First-principles data

DFT (PBEsol) gives Ca₆Eu in R3̄, rhombohedral a cell volume (hexagonal axes, 21 atoms) of 837.2 Å³ and a volume per atom of 39.87 Å³.
DFT (r2SCAN) gives barium cadmium niobate (Ba₃CdNb₂O₉) in P3̄m1, trigonal a cell volume of 218.6 Å³ and a number of atoms in the cell of 15.
DFT (r2SCAN) gives PtPdFe in C2/c, monoclinic a cell volume of 172.0 Å³, a number of formula units Z of 4 and a volume per atom of 14.33 Å³.
hybrid DFT (HSE06) predicts that BiLaO₂Te in I4mm, tetragonal has a cell volume of 210.9 Å³ and a number of formula units Z of 2.
DFT (r2SCAN) predicts that MgLi₂GeTe₄ in I4̄2m, tetragonal has a cell volume of 495.4 Å³, a number of formula units Z of 2 and a volume per atom of 30.96 Å³.
DFT (r2SCAN) predicts that ZrLaGe in P4/nmm, tetragonal has a cell volume of 155.8 Å³ and a number of atoms in the cell of 6.
optB88-vdW gives AgAs3 in R-3m a cell volume (hexagonal axes, 12 atoms) of 250.5 Å³.
MACE-MPA-0 (a learned potential that was trained on PBE), at its own relaxed structure and not DFT's gives cubic Laves phase Co₂Zr a cell volume (24 atoms) of 333.4 Å³.